First-principles data

LaAgMo2O8 (I-4) | r2SCAN meta-GGA | C11 127 GPa | C12 71.0 GPa | C13 56.9 GPa | C33 115 GPa | C44 22.8 GPa | C66 38.3 GPa
Pd7Mg3As4 (#12) | r2SCAN meta-GGA | G 29 GPa | Young's modulus 80 GPa
MnFeB2O6(011) surface (#2), 2 O termination above MnFeB2O2 | r²SCAN+U | Fe magnetic moment (topmost sites, within atomic spheres) 3.89 Bohr magnetons | Mn magnetic moment (topmost sites, within atomic spheres) 3.28 Bohr magnetons
Au3Pd12Ti (#123) | r2SCAN meta-GGA | shortest Pd–Pd distance 2.71 angstrom | Ti–Pd nearest-neighbor distance 2.71 angstrom | Pd–Au nearest-neighbor distance 2.79 angstrom
Fm-3m ScN(100) on Ia-3 Lu2O3(100) | r²SCAN+rVV10 | ideal work of separation 1.27 J m-2 | shortest interatomic distance across the interface 2.01 angstrom | interfacial dipole 0.288 eV
low-temperature Ru2Ge3, point defect In(Ge), 8d site (0.13, 0.4, 0.4), growth conditions most favorable to the defect | r²SCAN with HSE06 band edges | ΔEf(q = 0) with the Fermi energy at the VBM 0.81 eV | ΔEf(q = -1) with the Fermi energy at the VBM 0.81 eV
Sc2Mg2S2Se3 (#164), using the Mg2Ga2S2Se3 cell parameters | rVV10 | minimum optical phonon frequency ω_min at the Γ point (imaginary modes negative) -34.30 cm-1
TlSe3 (#41) | HSE06 hybrid DFT | calculated VBM–CBM gap 0.0 eV
GaAg2BS4 (#82) | PBEsol0 | calculated VBM–CBM gap 3.4 eV
ordered Zr0.5Ti0.5Te2 (#10), uniaxial strain ε = -3% along [001] | HSE06+D3(BJ) | energy difference ΔE with respect to the unstrained lattice 7.124 meV/atom | stress along the uniaxial loading direction (positive for tension) -2.911 GPa
Zn4Rh3Mg (#123) | r2SCAN meta-GGA | principal component of the electric field gradient at the magnesium site 0.25 ×10²¹ V/m² | electric field gradient asymmetry η at the magnesium nucleus 0.00 | modulus of the magnesium nuclear quadrupole coupling e²Qq/h 1.19 MHz | highest NQR transition frequency for Mg 0.357 MHz | principal component of the electric field gradient at the zinc site -2.45 ×10²¹ V/m² | electric field gradient asymmetry η at the zinc nucleus 0.82
ZnSr2P2 (#36) | r²SCAN + SOC | σ/τ at zero doping and T = 600 K 5.4e-05 ×10¹⁸ per Ω m s | σ/τ at zero doping and T = 900 K 0.0045 ×10¹⁸ per Ω m s
WHfGeSi3 (#99) | DFT (PBEsol) | C33 343.6 GPa | C44 182.1 GPa | free-carrier plasma energy averaged over all directions 4.744 eV | free-carrier plasma energy in the ab plane 5.301 eV | free-carrier plasma energy in the c direction 3.364 eV | product of resistivity and electron mean free path, averaged over directions 15.89 10⁻¹⁶ Ω m²
SnZn2Rh5La2 (#127) | r2SCAN meta-GGA | real permittivity ε′ at 633 nm 2.8 | ε2 at 633 nm 19
Ag2Te3 (#71) | r²SCAN+rVV10 | ρλ along the worst axis 597 ×10⁻¹⁶ Ω m²
Sr2NiF8 (C2/m) | r²SCAN+U | splitting of the top two valence bands 0.07 eV
calcium peroxide (#33) | r2SCAN meta-GGA | averaged Ca self-IFC 145 N/m | averaged O self-IFC 189 N/m
Y5Zn2Te (I4/mcm) | r2SCAN meta-GGA | magnetization 0.071 T | degree of spin polarisation at the Fermi energy 36 %
Ni7GaAs2 (I4/mmm) | MACE-MPA-0 (machine-learned potential) | G_VRH 50.26 GPa | E_Hill 136.8 GPa | C11 214.9 GPa | C12 122.1 GPa | C13 154.4 GPa | C33 191.3 GPa
Ga5Pt2Ba (#71) | r2SCAN meta-GGA | ΔEf -0.7 eV/atom
ScNi2B2C (I4/mmm) | isotropic Eliashberg theory in r²SCAN | isotropic Migdal–Eliashberg critical temperature 22.8 K; vs lab value: superconducting temperature = 15 K (LuNi2B2C type)
BaSrCe2O6 (P21/m) | HSE06 hybrid DFT | calculated VBM–CBM gap 4.2 eV
TiFeBi2O6 (#1) | r²SCAN+U | calculated volume deformation potential of the minimum direct band gap 1.30 eV | volume dependence of the magnetic moment, ∂ln m/∂ln V 0.00 | bulk modulus under hydrostatic loading 78.9 GPa
2H-aluminum nitride, (Li(Al)–S(N)) defect complex | HSE06 hybrid DFT | binding energy of the complex (isolated defects minus complex) for Li(Al)^• + S(N)^• → (Li(Al)-S(N))^•• 1.14 eV | binding energy of the complex (isolated defects minus complex) for Li(Al)^× + S(N)^• → (Li(Al)-S(N))^• 1.20 eV | binding energy of the complex (isolated defects minus complex) for Li(Al)′ + S(N)^• → (Li(Al)-S(N))^× 1.47 eV | binding energy of the complex (isolated defects minus complex) for Li(Al)′′ + S(N)^• → (Li(Al)-S(N))′ 1.97 eV